Calculated properties

With r2SCAN+rVV10, we obtain for NaTl<sub>2</sub>Br<sub>3</sub> (Immm) a mean Bader basin volume (Na) of 10.1 Å³, a mean Bader basin volume (Tl) of 32.1 Å³ and a mean Bader basin volume (Br) of 40.0 Å³. Calculations on TaNb<sub>5</sub>C<sub>6</sub> (R32) with PET-OMat-S (machine-learned potential) yield a lowest optical phonon at the zone centre (negative if imaginary) of 113.8 cm⁻¹. With r2SCAN+rVV10 with HSE06 band edges, we obtain for a Pt<sub>3</sub>Ge(112)/Mg<sub>2</sub>NF(101) Schottky contact (remark: this method failed a lab check: a barrier's change between two metals on one substrate) an electron barrier of 1.94 eV and a hole barrier of 1.73 eV. Calculations on ScNi<sub>7</sub> (P-6m2) with r2SCAN yield a magnetisation of 0.44 T and a spin polarisation at Fermi level of -77 %.